Computed values

DFT-r2SCAN run on Zr2TaRh in P4/mmm finished: in-plane ρλ product = 9.085 10⁻¹⁶ Ω m², ρλ along the c-axis = 20.73 10⁻¹⁶ Ω m²
r2SCAN+rVV10 with HSE06 band edges run on InP(110)/ZrS3(001) finished: VBO (InP relative to ZrS3) = 1.12 eV, CBO (InP relative to ZrS3) = 0.533 eV
DFT-r2SCAN run on ScMgHf in P4/nmm finished: asymmetry parameter η of the Hf EFG tensor = 0.00, magnitude of the Hf quadrupole coupling constant = 252 MHz, maximum hafnium nuclear quadrupole resonance (NQR) frequency = 54.0 MHz
DFT-HSE06 run on (H3O)NO3 in Pna21 finished: calculated lowest direct bandgap = 5.91 eV, calculated band gap with SOC = 5.91 eV
r2SCAN+U run on BaCo2Sn2O7 in C2/m finished: rms vibrational amplitude of Ba in the a direction at 298 K = 0.075 Å, u_rms(Ba) along b at 298 K = 0.075 Å, u_rms,∥c(Ba, 298 K) = 0.092 Å, rms vibrational amplitude of Co in the a direction at 298 K = 0.066 Å, u_rms(Co) along b at 298 K = 0.063 Å, u_rms,∥c(Co, 298 K) = 0.078 Å
HSE06+BSE run on face-centered cubic Ar finished: EB of the lowest-lying direct exciton = 2.466 eV, lowest optically allowed excitonic transition energy = 7.731 eV, refractive index at 589 nm including excitonic effects = 1.396; vs experimental value: exciton binding energy 2.08 eV (solid, 20 K, n = 1 exciton, including central cell correction, vacuum ultraviolet reflectance), refractive index 1.291 (solid, at 589 nm, 20 K)
r2SCAN with HSE06 band edges run on Mg2ZnN2 in I4/mmm, Mg on Zn's site (remark: further charges may be stable) finished: (2+/0) charge transition level above the VBM = 0.35 eV, (2+/0) charge transition level below the CBM = 0.98 eV
DFT-r2SCAN run on Ba4LaZr3O12 in Im-3m finished: calculated E_CBM − E_VBM in the gapped spin channel = 4.16 eV
r2SCAN+rVV10 with HSE06 band edges run on Ag2SeO4(001)/Ba3MgNb2O9(0001) finished: VBO (Ag2SeO4 relative to Ba3MgNb2O9) = -1.16 eV, CBO (Ag2SeO4 relative to Ba3MgNb2O9) = -3.39 eV
DFT-r2SCAN run on Ca2YPd3 in Cmmm finished: hyperbolic bandwidth = 0.00 eV, avg. Im ε_inter for λ from 800 to 2500 nm = 28
DFT-r2SCAN run on Ba2GaSn6 in Fm-3m finished: elastic constant C11 = 59.0 GPa, elastic constant C12 = 14.9 GPa, elastic constant C44 = 5.8 GPa
r2SCAN+rVV10 run on Cs2PtI2Br4 in I4/mmm finished: main component Vzz of the EFG tensor at Cs = 1.10 ×10²¹ V/m², asymmetry parameter η of the Cs EFG tensor = 0.00, magnitude of the Cs quadrupole coupling constant = 0.092 MHz, maximum cesium nuclear quadrupole resonance (NQR) frequency = 0.020 MHz, main component Vzz of the EFG tensor at I = 83.5 ×10²¹ V/m², asymmetry parameter η of the I EFG tensor = 0.00